Computed values

Compound	Symmetry	Method	Total magnetic moment per atom [μB per atom]
CrTc3O6	P1	r2SCAN+U	0.10
monoclinic K3Si3B2O10Cl	C2, monoclinic	r²SCAN	0.00